Simulation summary

DFT-r2SCAN gives Ba4Li3Ge3As2 in Pmm2, no. 25 a conventional cell volume (12 atoms) of 331.9 Å³.
MACE-MPA-0+D3(BJ) (machine-learned potential) predicts that BeHg6S2Se5 in R3m, no. 160 has a conventional cell volume (hexagonal axes) of 1116 Å³ and a number of formula units Z of 3.
r²SCANh+SOC gives scandium gallium aluminum nitride (Sc3Ga2Al2N7) in R3m, no. 160 a conventional cell volume (hexagonal axes) of 413.8 Å³, a number of formula units Z of 3 and a volume per atom of 9.852 Å³.
DFT-PBEsol gives GeSn2Se2Te in Fmm2 a conventional cell volume (24 atoms) of 628.7 Å³ and a volume per atom of 26.20 Å³.
r²SCAN+D4 gives MgZnO2 in Pmn21 a conventional cell volume of 97.95 Å³ and a number of formula units Z of 2.
DFT-r2SCAN predicts that LaIrAu in P-6m2 has a conventional cell volume (3 atoms) of 70.25 Å³.
DFT-HSE06 predicts that intermetallic La4Mg3Ga in R-3m, no. 166 has a conventional cell volume (hexagonal axes) of 722.3 Å³ and a number of formula units Z of 3.
DFT-r2SCAN gives Cr3CN in Cmcm, no. 63 a conventional cell volume (20 atoms) of 190.4 Å³.
DFT (LDA) predicts that scandium indium nitride (Sc2InN3) in I4/mmm, no. 139 has a conventional cell volume (12 atoms) of 137.4 Å³.
DFT-PBEsol predicts that tin carbide (Sn6C5) in C2/m, no. 12 has a conventional cell volume (Z = 2) of 331.3 Å³.
DFT-r2SCAN gives titanium tungsten oxide (Ti3W2O12) in Pbcn, no. 60 a conventional cell volume (Z = 4) of 1117 Å³.
TM predicts that intermetallic NbPd2Al3 in P4/mmm, no. 123 has a conventional cell volume of 89.28 Å³, a number of formula units Z of 1 and a volume per atom of 14.88 Å³.
PET-OMat-S (machine-learned potential) gives copper zinc tin sulfide in I-4, no. 82 a conventional cell volume of 325.5 Å³ and a number of atoms in the cell of 16.
PET-OMAD-S (machine-learned potential) predicts that GaAl2InP2Sb2 in P1, no. 1 has a conventional cell volume of 202.9 Å³ and a number of formula units Z of 1.
DFT-r2SCAN predicts that intermetallic Pm5Ag3 in P4/mmm, no. 123 has a conventional cell volume (Z = 1) of 224.6 Å³ and a volume per atom of 28.07 Å³.
HSE06+D3 predicts that C18H8S4 in P2_1/c, no. 14 has a conventional cell volume of 1452 Å³ and a number of atoms in the cell of 120.